Calculated properties

BaMg2IrGe in P4/mmm; DFT-r2SCAN; ΔHf -0.43 eV/atom
Sr3CeTh2N6 in C2/m; DFT-r2SCAN; ΔHf -1.49 eV/atom
ZrClBr2 in Ama2; HSE06+D3(BJ); ΔHf -1.83 eV/atom
ZnAl2GeN4 in Pmn21; DFT-r2SCAN; ΔHf -0.98 eV/atom
Y2PdAgGa4 in Amm2; DFT-r2SCAN; ΔHf -0.69 eV/atom
Y2FeCo in Amm2; DFT-r2SCAN; ΔHf 0.01 eV/atom
Ca2Au3Si in Cm; DFT-r2SCAN; ΔHf -0.76 eV/atom
Nb4AuSiC2 in P-6m2; DFT-r2SCAN; ΔHf -0.53 eV/atom
ZnSiN2 in I-42d; DFT-r2SCAN; ΔHf -0.95 eV/atom
VW3 in Pm-3n; DFT-r2SCAN; ΔHf 0.06 eV/atom
Rb2Zn3(SeO3)4 in P21/c; optB86b-vdW; ΔHf -1.30 eV/atom
hexagonal Laves phase TaFe2; r2SCAN, corrected for spin-orbit coupling; ΔHf -0.09 eV/atom; vs experimental value: formation enthalpy = -0.199 eV/atom (298 K)
MgGaAlSeS2Te in P1; PBEsol+D3(BJ); ΔHf -0.89 eV/atom
AuTe2Br in Cm; r2SCAN+rVV10; ΔHf -0.21 eV/atom
EuNpO3 in Pnma; DFT-r2SCAN; ΔHf -3.44 eV/atom
CuScZrSe4 in Imma; DFT-r2SCAN; ΔHf -1.43 eV/atom
HgMnSe2 in R-3m; r2SCAN+rVV10; ΔHf -0.49 eV/atom
elpasolite Cs2KScCl6 in Fm-3m; PET-OMat-S (machine-learned potential); ΔHf -2.27 eV/atom
M'-LuTaO4 in P2/c; MACE-MPA-0+D3(BJ) (machine-learned potential); ΔHf -3.52 eV/atom
CaHg2Cl6 in P-1; r2SCAN+rVV10; ΔHf -1.47 eV/atom
Ag2Zn8Al3 in P2/m; DFT-r2SCAN; ΔHf 0.06 eV/atom
NaBiSi2O6 in C2/c; DFT-r2SCAN; ΔHf -2.47 eV/atom
Tl2HgCl3F in Immm; r2SCAN+rVV10; ΔHf -1.21 eV/atom
Hf3Si2 in P4/mbm; PET-OMATPES (a learned potential that was trained on r2SCAN), at its own relaxed structure and not DFT's; ΔHf -0.84 eV/atom
MgCo2AsP in Fmm2, Fmm2 order; DFT-HSE06 (remark: doubtful: it includes the strain energy of another functional's geometry); ΔHf -0.34 eV/atom
K3Ta2AsS11 in Cc; MS2; ΔHf -0.91 eV/atom
Ag5Li in Pmmm; DFT-r2SCAN; ΔHf -0.07 eV/atom
Pb6S2Te3Se in Amm2; DFT-HSE06; ΔHf -0.48 eV/atom
Rb2SbF5 in Cmcm; DFT-HSE06; ΔHf -2.69 eV/atom
C5H6BrClN4 in C2/c; r2SCAN+rVV10; ΔHf -0.13 eV/atom
Sn2Se2S in Immm; r2SCAN+rVV10; ΔHf -0.39 eV/atom
LaTaN3 in Cm; DFT-r2SCAN; ΔHf -1.37 eV/atom